Task: estimate the HSE06+D3 result for orthorhombic LiP5 in Pna21, no. 33.
Answer: cell volume (Z = 4) 422.2 Å³

Task: estimate the r2SCAN+rVV10 result for Ag2In2GeSe6 in Cc.
Answer: volume of the unit cell (44 atoms) 1147 Å³ and volume per atom 26.06 Å³

Task: estimate the r²SCAN result for HgW2AsS3 in P-6m2.
Answer: volume of the conventional unit cell (14 atoms) 397.6 Å³ and volume per atom 28.40 Å³

Q: What does GGA-PBEsol give for orthorhombic Nb11Ru in Immm, no. 71?
A: The volume of the conventional unit cell is 409.9 Å³ and the number of formula units Z is 2.

Task: estimate the GGA-PBEsol result for trigonal ZrSiC2 in P3m1, no. 156.
Answer: unit cell volume (Z = 2) 105.0 Å³ and volume per atom 13.13 Å³

Q: What does PET-OMAD-S (machine-learned potential) give for orthorhombic K2AuP in Cmcm, no. 63?
A: The cell volume is 435.4 Å³ and the number of formula units Z is 4.

Q: What does GGA-PBE give for NaFe3O5 in Cc?
A: The unit-cell volume is 511.9 Å³ and the number of formula units Z is 4.

Task: estimate the RPBE result for Nd2Ti2O7 in P21.
Answer: unit cell volume 578.6 Å³ and number of atoms in the cell 44

Task: estimate the r²SCAN result for monoclinic Y(SeO4)F in C2/m, no. 12.
Answer: cell volume V (Z = 4) 412.4 Å³

Task: estimate the r²SCAN result for CaLaPt2As2 in P-3m1.
Answer: unit-cell volume (6 atoms) 131.9 Å³

Task: estimate the GAM result for tetragonal Cs4KCuO2Te in P4/mmm, no. 123.
Answer: unit cell volume 352.7 Å³, number of formula units Z 1 and volume per atom 39.18 Å³

Task: estimate the r2SCAN+rVV10 result for Ge3PbC6 in R3m.
Answer: volume of the unit cell (hexagonal axes, 30 atoms) 359.5 Å³

Task: estimate the r2SCAN+rVV10 result for tetragonal VNO in I41md, no. 109.
Answer: conventional cell volume (12 atoms) 128.7 Å³

Q: What does optB88-vdW give for cubic Ca3AuN in Pm-3m, no. 221?
A: The conventional cell volume (5 atoms) is 111.7 Å³.

Q: What does r2SCAN+U give for triclinic Ag2AuNpCl8 in P-1, no. 2?
A: The unit-cell volume (Z = 1) is 331.9 Å³ and the volume per atom is 27.66 Å³.

Q: What does HSE give for Ba2Ag2Al in Immm?
A: The unit cell volume (10 atoms) is 313.0 Å³ and the volume per atom is 31.30 Å³.

Task: estimate the HSE12 result for rhombohedral Hg2Ga2O5 in R3m, no. 160.
Answer: cell volume (hexagonal axes, 27 atoms) 342.7 Å³ and volume per atom 12.69 Å³

Q: What does GGA-PBEsol give for tetragonal Cu4S3 in I41/amd, no. 141?
A: The unit cell volume (28 atoms) is 521.7 Å³.

Q: What does r²SCAN give for rhombohedral Be7BP3 in R3m, no. 160?
A: The unit cell volume (hexagonal axes) is 368.3 Å³ and the number of formula units Z is 3.

Q: What does r2SCAN+U+rVV10 give for NiV2O6 in C2/c?
A: The volume of the unit cell (36 atoms) is 424.4 Å³.

Task: estimate the GGA-PBEsol result for tetragonal AgCuAl2 in P4mm, no. 99.
Answer: cell volume (Z = 1) 59.42 Å³

Q: What does PET-OMat-S (machine-learned potential) give for monoclinic Cu2ZnIn2Se4S in Cm, no. 8?
A: The volume of the unit cell is 484.6 Å³, the number of formula units Z is 2 and the volume per atom is 24.23 Å³.

Q: What does r²SCAN give for tetragonal Y5BSe4 in I4/m, no. 87?
A: The unit cell volume (Z = 2) is 465.2 Å³.

Task: estimate the SevenNet-l3i5 (machine-learned potential) result for monoclinic YCuSnSe2S in Cc, no. 9.
Answer: unit cell volume 576.6 Å³ and number of formula units Z 4

Task: estimate the r2SCAN+rVV10 result for C25H27N3O4 in P1.
Answer: cell volume V (Z = 1) 540.4 Å³

Q: What does GGA-PBEsol give for trigonal FeCoCu in P3m1, no. 156?
A: The unit-cell volume is 32.44 Å³ and the number of formula units Z is 1.

Task: estimate the GFN1-xTB (tight binding) result for cubic Si4Ge3C in P-43m, no. 215.
Answer: volume of the unit cell 155.9 Å³ and number of atoms in the cell 8

Task: estimate the r2SCAN+D3(BJ) result for hexagonal InAl3Se4 in P63mc, no. 186.
Answer: unit cell volume 414.6 Å³ and number of formula units Z 2

Task: estimate the MACE-MPA-0 (machine-learned potential) result for orthorhombic Hg2NaAlAs2 in Ibam, no. 72.
Answer: unit cell volume 624.5 Å³ and number of formula units Z 4

Q: What does r²SCAN give for tetragonal indium phosphide in P42/mnm, no. 136?
A: The cell volume V (8 atoms) is 217.2 Å³.

Task: estimate the r²SCAN result for Cd2Ga6S11 in C2.
Answer: cell volume 863.7 Å³ and number of formula units Z 2

Task: estimate the PET-MAD-S 1.6 (machine-learned potential) result for orthorhombic VWCN in Pmn21, no. 31.
Answer: unit-cell volume (Z = 2) 76.60 Å³ and volume per atom 9.575 Å³